Simulation summary

Calculations on Y<sub>2</sub>ZrRhPt<sub>2</sub>Zn<sub>3</sub> [Amm2, no. 38] with DFT-r2SCAN yield a convex hull distance ΔE<sub>hull</sub> of 59 meV per atom, a cohesive energy of the solid of 4.78 eV atom⁻¹, a total density of states (TDOS) at E<sub>F</sub> of 0.61 per eV per atom, a Sommerfeld parameter γ from the bare DOS at E<sub>F</sub> of 12.87 mJ/(mol K²), a mass per unit volume of 9.48 g cm⁻³ and a formation energy with SOC of -0.871 eV atom⁻¹.
With DFT-r2SCAN, we obtain for EuPd<sub>3</sub> [Pm-3m, no. 221] a convex hull distance ΔE<sub>hull</sub> of 42 meV per atom, a total density of states (TDOS) at E<sub>F</sub> of 1.51 per eV per atom, a Sommerfeld parameter γ from the bare DOS at E<sub>F</sub> of 14.24 mJ/(mol K²) and a mass per unit volume of 10.92 g cm⁻³.
With r2SCAN+rVV10, we obtain for AgInTeSe [Cc, no. 9] a Cv (T = 50 K) of 49.6 J/(mol K), a Cv (T = 100 K) of 78.0 J/(mol K), a Cv (T = 200 K) of 93.2 J/(mol K), a Cv (T = 298 K) of 96.8 J/(mol K), a Cv (T = 600 K) of 98.8 J/(mol K) and a Cv (T = 1000 K) of 99.6 J/(mol K).
With PET-OMAD-S (machine-learned potential), we obtain for Heusler MgPd<sub>2</sub>Sb a lowest zone-centre optic mode frequency (negative when imaginary) of 77.29 cm⁻¹, an average linear CTE at 300 K of 20.31 10⁻⁶/K, an overall Grueneisen parameter (T = 300 K) of 2.951, an isobaric heat capacity C<sub>p</sub> at T = 300 K of 101.08 J/(mol K) and an entropy at 298.15 K of 168.64 J/(mol K).